Simulation summary

DFT-HSE06 run on zinc-blende GaAs (F-43m), S on As's site next to a vacancy of Ga (remark: v_Ga can rearrange into a lower defect) finished: binding energy (positive if they attract) (Fermi level at the valence band's top) = 0.73 eV, binding energy (positive if they attract) (Fermi level at mid-gap) = 1.40 eV, binding energy (positive if they attract) (Fermi level at the conduction band's bottom) = 1.42 eV, binding energy (positive if they attract) (between neutral defects) = 2.07 eV
DFT-r2SCAN run on CePd2Al2 (P4/nmm), (112) surface finished: surface energy = 1.25 J/m2
DFT-r2SCAN run on rhombohedral cesium protactinium osmium oxide (Cs2Pa3OsO12) (R-3m) finished: energy of formation = -2.84 eV/atom
DFT-HSE06 run on a-O0.5714Al0.2857Mg0.1429, copper at an interstitial site, averaged over sites (remark: this method missed its lab check; a learned potential made the glass; often inside a band) finished: vertical level above valence band (charge 0 to -1) = 5.44 eV, vertical level below conduction band (charge 0 to -1) = -0.26 eV
DFT-r2SCAN run on rhombohedral strontium hafnium phosphide (SrHfP2) (R-3m) finished: bulk modulus = 83 GPa
PET-OMAD-S (machine-learned potential) run on half-Heusler ScPtSb (F-43m) finished: volume = 21.0 Å³/atom
RPA run on beta-Mg2Si, geometry optimized with r2SCAN finished: cohesive energy = 2.62 eV per atom
DFT-r2SCAN run on monoclinic lanthanum gold oxide (LaAuO3) (P21/m) finished: energy of formation = -2.06 eV/atom
DFT-r2SCAN run on hexagonal iron germanide (Fe2Ge) (P-62m) finished: mean Bader basin volume (Fe) = 11.5 Å³, mean Bader basin volume (Ge) = 14.6 Å³
DFT-HSE06 run on kesterite-type Cu2ZnSnSe4, antisite zinc on the copper sublattice, Wyckoff site 2a, x = 0, y = 0, z = 0 finished: transition level above valence band (+1/0) = 0.99 eV, transition level below conduction band (+1/0) = 0.00 eV
DFT-r2SCAN run on trigonal V4Au2CN (P-3m1) (remark: metallic, and in good metals electrons carry most of the heat) finished: electronic thermal conductivity by Wiedemann Franz at 300 K = 25 W/(m K), bulk over shear modulus = 2.20, longitudinal sound speed = 5.44 km/s, transverse sound speed = 2.90 km/s, mean sound speed = 3.24 km/s, Debye temperature = 417 K, minimum lattice thermal conductivity = 1.2 W/(m K)
rMGGAC run on cubic AgBGe4N4 (P-43m) finished: hole mass (harmonic mean over directions) = 1.012 m_e
DFT (LDA) run on cubic lanthanum tin tantalum oxide (LaSn2TaO6) (Fm-3m) finished: mean electron mass = 0.26 m_e
r2SCAN+rVV10 run on NbTeI3 (P2/c) finished: elastic constant (C11) = 30.3 GPa, elastic constant (C12) = 6.1 GPa, elastic constant (C13) = 6.9 GPa, elastic constant (C22) = 30.1 GPa, elastic constant (C23) = 6.9 GPa, elastic constant (C33) = 54.4 GPa
r2SCAN+rVV10 with HSE06 band edges run on P3121 Te(10-10) on Fm-3m LaP(100) finished: valence offset (film less substrate) = 0.31 eV, conduction offset (film less substrate) = 0.65 eV
DFT-r2SCAN run on Ti2Ni2AlBi (I-42d) finished: bulk over shear modulus = 1.74, longitudinal sound speed = 5.54 km/s, transverse sound speed = 3.16 km/s, mean sound speed = 3.51 km/s, Debye temperature = 408 K, minimum lattice thermal conductivity = 1.0 W/(m K)